Simulation summary

With MACE-MPA-0 (machine-learned potential), we obtain for PtPd₈Sn₂ (Immm, orthorhombic) a cell volume V (22 atoms) of 371.5 Å³.

Calculations on barium orthosilicate (I4/mmm, tetragonal) with PBEsol yield a unit cell volume (14 atoms) of 193.9 Å³.

With r2SCAN, we obtain for Li3TmCuO4 (Pmm2) a conventional cell volume of 97.20 Å³ and a number of formula units Z of 1.

With r2SCAN+D3(BJ), we obtain for La2Sc2InN5 (R3m) a unit cell volume (hexagonal axes) of 424.5 Å³, a number of formula units Z of 3 and a volume per atom of 14.15 Å³.

With r2SCAN, we obtain for KCa₇Si₃O₁₂F₃ (P31c, trigonal) a cell volume V of 666.6 Å³ and a number of formula units Z of 2.

With SevenNet-l3i5 (machine-learned potential), we obtain for Hf₂Pt₆B (Fm3̄m, cubic) a conventional cell volume (Z = 4) of 561.8 Å³.

Calculations on Cu₅O₂(PO₄)₂ (P1̄, triclinic) with r2SCAN+U yield a cell volume of 188.2 Å³, a number of atoms in the cell of 17 and a volume per atom of 11.07 Å³.

With vdW-DF3-opt2, we obtain for TlHgSbBr₆ (P312, trigonal) a cell volume V (Z = 1) of 317.9 Å³.

With r2SCAN+rVV10, we obtain for Zr₂Ir₂SiGe (Pmn2₁, orthorhombic) a conventional cell volume of 195.4 Å³ and a number of formula units Z of 2.

With r2SCAN, we obtain for Nb₂MnRu₃ (P4/mmm, tetragonal) a unit-cell volume of 91.92 Å³ and a number of atoms in the cell of 6.

Calculations on La3YIn4O12 (Pm) with HSE06 yield a volume of the conventional unit cell (20 atoms) of 274.3 Å³.

With r2SCAN+D3(BJ)+SOC, we obtain for Ta₂NbAg₆ (R3̄m, rhombohedral) a unit cell volume (hexagonal axes, Z = 3) of 452.1 Å³.

With PBEsol, we obtain for BaCaTi₂O₆ (Fm3̄m, cubic) a unit cell volume of 479.5 Å³ and a number of formula units Z of 4.

Calculations on lead hafnate (R3m, rhombohedral) with MS-B86bl yield a volume of the conventional unit cell (hexagonal axes, Z = 3) of 217.2 Å³.

With r2SCAN+rVV10, we obtain for BiBrCl₄ (C2/c, monoclinic) a unit cell volume (24 atoms) of 768.2 Å³.

With rev-vdW-DF2, we obtain for HgGaBr₄ (P1̄, triclinic) a unit cell volume (12 atoms) of 375.0 Å³.

With optB88-vdW, we obtain for hexagonal titanium diboride a unit cell volume of 25.72 Å³, a number of formula units Z of 1 and a volume per atom of 8.572 Å³.

Calculations on Sr2Ga3Si (P-6m2) with r2SCAN yield a volume of the unit cell (Z = 1) of 148.6 Å³ and a volume per atom of 24.77 Å³.

With LDA, we obtain for Ti₂CS (R3m, rhombohedral) a unit cell volume (hexagonal axes) of 142.7 Å³, a number of atoms in the cell of 12 and a volume per atom of 11.89 Å³.

With HSE06, we obtain for ordered Hf₁.₅Ti₀.₅IrAl₈ (I4mm, tetragonal) a unit cell volume (44 atoms) of 732.8 Å³.

Calculations on β-lithium antimonide with SCAN yield a unit-cell volume of 280.2 Å³ and a number of formula units Z of 4.

Calculations on LaCoSi₂ (Cmcm, orthorhombic) with r2SCAN yield a cell volume of 287.5 Å³ and a number of formula units Z of 4.

With r2SCAN+rVV10, we obtain for BaSbF (I4/mmm, tetragonal) a volume of the conventional unit cell (12 atoms) of 339.8 Å³.

With r2SCAN+U, we obtain for LaYNi₂O₇ (Imma, orthorhombic) a unit-cell volume of 501.6 Å³ and a number of atoms in the cell of 44.

Calculations on beta-SnS (Cmcm) with r2SCAN+rVV10 yield a unit cell volume (8 atoms) of 190.9 Å³.

With HSE06, we obtain for Cd₂ZnO₃ (Imm2, orthorhombic) a volume of the conventional unit cell of 176.4 Å³, a number of atoms in the cell of 12 and a volume per atom of 14.70 Å³.

With PBEsol, we obtain for Hf4AgB6Bi (P3m1) a volume of the conventional unit cell of 154.0 Å³ and a number of atoms in the cell of 12.

Calculations on SnMoSe₄ (P2/m, monoclinic) with vdW-DF yield a unit-cell volume of 165.4 Å³, a number of formula units Z of 1 and a volume per atom of 27.57 Å³.

With PBEsol, we obtain for W₅Mo₃ (P4̄m2, tetragonal) a unit cell volume of 126.5 Å³ and a number of formula units Z of 1.

With HSE06, we obtain for Zr₃Pd₄Sb₄ (I4̄2m, tetragonal) a cell volume V (Z = 2) of 498.0 Å³ and a volume per atom of 22.64 Å³.

Calculations on Ca₂RhIr₃Ge₄ (P4̄m2, tetragonal) with r2SCAN yield a cell volume V (10 atoms) of 179.5 Å³ and a volume per atom of 17.95 Å³.

Calculations on KMgAuSe₂ (P2/c, monoclinic) with PBEsol yield a unit cell volume (Z = 2) of 267.9 Å³.